Computed values

- V₄GaC₂ (space group P6₃/mmc, #194), compare: mixture: BEEF-vdW against the same mixture relaxed again ΔE vs. competing-phase mixture (BEEF-vdW) 2 meV atom⁻¹